orthorhombic BaVNiAsP [C222<sub>1</sub>] by PET-OMat-S (machine-learned potential) -> bulk modulus K 64 GPa
Ba2Pd4BiAs3 [P-4m2] by r2SCAN -> orbital-resolved DOS at E<sub>F</sub> for Ba 5d (eV⁻¹ per Ba atom) 0.41, orbital-resolved DOS at E<sub>F</sub> for Pd 4d (eV⁻¹ per Pd atom) 0.40, orbital-resolved DOS at E<sub>F</sub> for Bi 6s (eV⁻¹ per Bi atom) 0.032, orbital-resolved DOS at E<sub>F</sub> for Bi 6p (eV⁻¹ per Bi atom) 0.54, orbital-resolved DOS at E<sub>F</sub> for As 4s (eV⁻¹ per As atom) 0.052, orbital-resolved DOS at E<sub>F</sub> for As 4p (eV⁻¹ per As atom) 0.61
orthorhombic Sc<sub>3</sub>NiCu<sub>2</sub> [Cmmm], +3% biaxial strain in (001), no Poisson relaxation by HSE06 -> average DOS within approximately ±0.2 eV of the Fermi level 0.511 states/eV per atom, strain-induced change in total energy 19.91 meV/atom, average in-plane stress (tensile positive) 5.941 GPa
BaLa5In6 [P2/m] by r2SCAN -> DOS at the Fermi level 0.70 per eV per atom
rhombohedral HgCd<sub>4</sub>SeTe<sub>4</sub> [R3m] by PBEsol -> cell volume per atom 33 Å³ per atom
monoclinic manganese disulfide [P2<sub>1</sub>/m] by vdW-DF3-opt2 -> heat of formation -0.7 eV per atom; vs experimental value: MnS2 (hauserite, Pa-3): formation enthalpy -223.8 kJ/mol (298.15 K)
orthorhombic Ca<sub>2</sub>RhIrSi<sub>2</sub> [Ibam] by r2SCAN -> Ir–Si nearest-neighbor distance 2.41 Å, Rh–Si nearest-neighbor distance 2.43 Å, Ca–Rh nearest-neighbor distance 3.08 Å
Hf2InN [R-3m] by rev-vdW-DF2 -> average DOS within approximately ±0.2 eV of the Fermi level 0.371 states/eV per atom, average Fermi velocity 4.467 10⁵ m/s
monoclinic SrLaBi<sub>2</sub>S<sub>6</sub> (010) surface [P2<sub>1</sub>/c], S-terminated, with S (out of BiS), Bi (out of BiS) and S beneath by r2SCAN+rVV10 -> mean tensile surface stress (τ<sub>11</sub> + τ<sub>22</sub>)/2 0.5 N/m
rhombohedral Mg<sub>2</sub>NbVO<sub>6</sub> [R3] by r2SCAN+U -> niobium electric field gradient (V<sub>zz</sub>) 2.05 ×10²¹ V/m², Nb-site field-gradient asymmetry parameter 0.01, absolute value of eQV_zz/h at the niobium nucleus 15.9 MHz, position of the highest-frequency peak in the niobium NQR spectrum 2.65 MHz, vanadium electric field gradient (V<sub>zz</sub>) 7.99 ×10²¹ V/m², V-site field-gradient asymmetry parameter 0.03
HfGeSe [P4/nmm] by HSE06 -> calculated band gap E<sub>g</sub> 0.0 eV
Ba6Zn2HgIn3 [Immm] by r2SCAN+SOC -> average DOS within approximately ±0.4 eV of the Fermi level 0.743 states/eV per atom
tetragonal Co<sub>2</sub>NiSi [I-4m2] by r2SCAN -> nickel electric field gradient (V<sub>zz</sub>) 2.42 ×10²¹ V/m², Ni-site field-gradient asymmetry parameter 0.00, absolute value of eQV_zz/h at the nickel nucleus 9.46 MHz, position of the highest-frequency peak in the nickel NQR spectrum 4.73 MHz, silicon electric field gradient (V<sub>zz</sub>) -0.10 ×10²¹ V/m², Si-site field-gradient asymmetry parameter 0.00
tetragonal CrRh<sub>4</sub> [I4/mmm] by r2SCAN -> interband ε<sub>2</sub> at 0.5 eV 212, interband ε<sub>2</sub> at 0.75 eV 124, interband ε<sub>2</sub> at 1 eV 87, interband ε<sub>2</sub> at 1.25 eV 69, interband ε<sub>2</sub> at 1.5 eV 54, interband ε<sub>2</sub> at 2 eV 32
rhombohedral Ta<sub>4</sub>Nb<sub>3</sub>Ni<sub>6</sub> [R-3m] by r2SCAN -> calculated band gap E<sub>g</sub> 0.0 eV
orthorhombic Fe<sub>14</sub>NiIr [Cmmm] by r2SCAN -> D(E<sub>F</sub>) with spin-orbit interaction 0.49 per eV per atom, SOC-corrected cohesive energy 4.78 eV per atom
CaAu2Sb [Pmmm] by r2SCAN -> D(E<sub>F</sub>) with spin-orbit interaction 0.21 per eV per atom
CuGaSi2N4 [Pc] by r2SCAN -> net magnetic moment μ 0.0 μB/atom
tetragonal BaMgCuAs<sub>2</sub> [I-4m2] by PBEsol (remark: without LO-TO splitting) -> ω<sub>max</sub>(Γ) 298 cm-1
Sb<sub>2</sub>Se<sub>3</sub>(100) [Pnma] covered by La<sub>2</sub>O<sub>3</sub>(110) [Ia-3] by r2SCAN+rVV10 -> work of separation 0.60 J m-2, d<sub>min</sub> (film–substrate) 1.99 Å, interface dipole Δ -1.86 eV
orthorhombic Cd<sub>3</sub>S<sub>2</sub>Se [Cmc2<sub>1</sub>] by HSE06 -> heat of formation -0.8 eV per atom
Rh2BiSbS2 [P21], 4 + 4 superlattice by HSE06 -> cell volume per atom 19 Å³ per atom
hexagonal RaSrMn<sub>2</sub>O<sub>6</sub> [P6<sub>3</sub>/mmc] by r2SCAN+U -> m<sub>h</sub>* (ab plane) 5.0 mₑ, hole effective mass along c 3.3 mₑ
Ag2BeSiS4 [I-4], Al on Be's site by r2SCAN with HSE06 band edges -> 300 K emission peak width (FWHM) for capture of a VBM hole by the -1 charge state 0.41 eV